Q: What does r2SCAN with spin–orbit coupling give for holes in HfTiO4 in P2/c?
A: The 900 K Seebeck coefficient when doped to 1e+18 carriers per cubic centimeter is 863 μV K⁻¹, the 900 K Seebeck coefficient when doped to 1e+19 carriers per cubic centimeter is 664 μV K⁻¹, the 900 K Seebeck coefficient when doped to 1e+20 carriers per cubic centimeter is 467 μV K⁻¹ and the 900 K Seebeck coefficient when doped to 1e+21 carriers per cubic centimeter is 276 μV K⁻¹.

Q: What does r²SCAN give for InAgCa2Se4 in I-42m, tetragonal?
A: The E_f is -1.3 eV per atom.

Q: What does r²SCAN give for Al11Ca in I4_1/amd, tetragonal?
A: The small-sphere absorption in water over the 400–700 nm range is 4.8 μm²/μm³ and the small-sphere absorption in water over the 700–1350 nm range is 1.2 μm²/μm³.

Q: What does r2SCAN+rVV10 give for GaK2SbBr6 in R3, rhombohedral?
A: The me* (∥ ab) is 0.54 m_0 and the electron effective mass me* along the c direction is 0.53 m_0.

Q: What does r²SCAN give for BiBaIO6 in P312, trigonal?
A: The shear elastic modulus is 22.1 GPa, the Young's modulus of elasticity is 60.1 GPa, the ν is 0.36, the density is 6.01 g cm⁻³, the hydrostatic bulk modulus is 62.2 GPa and the universal anisotropy index A^U is 1.5.

Q: What does r2SCAN+rVV10 give for PtC2N2H8Cl2 in P-1, triclinic?
A: The average partial charge on nitrogen by Bader partitioning is -1.04 e, the average partial charge on hydrogen by Bader partitioning is 0.25 e, the average partial charge on platinum by Bader partitioning is 0.64 e, the average partial charge on carbon by Bader partitioning is 0.29 e and the average partial charge on chlorine by Bader partitioning is -0.58 e.

Q: What does r²SCAN give for Pd3Cs2Se4 in Fmmm, orthorhombic?
A: The softest optical mode frequency at q = 0 (negative if unstable) is 46.56 cm⁻¹.

Q: What does r²SCAN give for BeZnS2 in Pna2_1, orthorhombic?
A: The average volume per atom is 17 Å3/atom.